[r²SCAN] Y₆BS₅ (space group #12): unit cell volume = 505.2 Å³, number of formula units Z = 2
[GGA-PBEsol] Ru5Ge (space group Cmmm): unit cell volume (12 atoms) = 163.2 Å³, volume per atom = 13.60 Å³
[r2SCAN+U+rVV10] Mg₃NiO₄ (space group #139): unit cell volume = 147.0 Å³, number of atoms in the cell = 16, volume per atom = 9.190 Å³
[GGA-PBEsol] BaSrPb₂O₆ (space group #44): unit cell volume = 304.7 Å³, number of formula units Z = 2, volume per atom = 15.24 Å³
[HSEsol] TaNbMoRh (space group #99): unit cell volume = 63.26 Å³, number of atoms in the cell = 4, volume per atom = 15.81 Å³
[r2SCAN+rVV10] NiTiTe₂ (space group #53): unit cell volume (Z = 4) = 363.2 Å³, volume per atom = 22.70 Å³
[r²SCAN] PdGa (space group #221): unit cell volume = 29.16 Å³, number of formula units Z = 1
[r2SCAN0] Cs₂PtI₂Br₂ (space group #25): unit cell volume (7 atoms) = 326.5 Å³
[r²SCAN] Hf₃SiO₈ (space group #5): unit cell volume = 253.7 Å³, number of formula units Z = 2
[r²SCAN] Sr₂In₃GaO₈ (space group #166): unit cell volume (hexagonal axes) = 606.8 Å³, number of formula units Z = 3, volume per atom = 14.45 Å³
[r²SCAN] LuAlO3 (space group P63/mmc): unit cell volume (10 atoms) = 113.5 Å³
[GGA-PBEsol] Cs2NaRhF6 (space group Fm-3m): unit cell volume (40 atoms) = 660.8 Å³
[r2SCAN+U] La₇Mo₈O₂₄ (space group #1): unit cell volume = 526.9 Å³, number of formula units Z = 1
[GGA-PBE] Zn2AsBr (space group R3m): unit cell volume (hexagonal axes) = 332.7 Å³, number of formula units Z = 3
[r2SCAN+rVV10] SrBi3O6 (space group R-3): unit cell volume (hexagonal axes) = 964.8 Å³, number of atoms in the cell = 60
[Stillinger-Weber (force field)] Zn10S6Te3Se (space group P1): unit cell volume (20 atoms) = 456.0 Å³, volume per atom = 22.80 Å³